Calculated properties

Ba2Sr2Hg3Ga [Pmm2, no. 25], 1/1 SL by DFT (PBEsol) -> volume 33.3 Å³/atom
BeGa2O4 [I-4, no. 82] by DFT (r2SCAN) -> volume 10.7 Å³/atom
Cr2Se2ClI [Pmm2, no. 25], S substituting for I (S_I), site fraction 1/4 by rSCAN (remark: doubtful: it includes the strain energy of another functional's geometry) -> substitution energy 0.76 eV
C24H20N4O4 [P-1, no. 2] by r²SCAN+rVV10 -> electrons per atom (filled shells, N 2p) 3.4, band centre from the valence band top (filled shells, N 2p) -6.23 eV
C11H12CoN2O4 [P-1] by r²SCAN+rVV10 -> mean electron effective mass 18.00 m_e
SrCdF4 [I41/a, no. 88] by r²SCAN shifted to the HSE06 gap -> refractive index at long wavelengths 1.52, electronic permittivity 2.32, refractive index at 589 nm 1.53, birefringence at long wavelengths 0.001, birefringence at 589 nm 0.001, Abbe number 81
ordered crystalline InGaZnO4, interstitial Li diffusion, +1 charge state by RPA+ on HSE06's orbitals (remark: this method missed its lab check) -> migration barrier (along [0 1 0]) 0.33 eV
CrN2 [P-6m2], electrons by r²SCAN with spin–orbit coupling (remark: The undoped crystal's own electrons and holes change the coefficient by 10 μV/K or more up to 10¹⁸ per cm³ at 600 K and up to 10²⁰ at 900 K, and the second set's often at heavier doping and lower temperature too. Those values, of which some even have their sign reversed, hang on the gap, and on giving electrons and holes the same relaxation time. r2SCAN usually makes a gap too narrow. HSE06 gives these bands a gap of 0.47 eV) -> Seebeck coefficient at 900 K (doping 1e+18 per cm³) 108 μV/K, Seebeck coefficient at 900 K (doping 1e+19 per cm³) -155 μV/K, Seebeck coefficient at 900 K (doping 1e+20 per cm³) -373 μV/K, Seebeck coefficient at 900 K (doping 1e+21 per cm³) -217 μV/K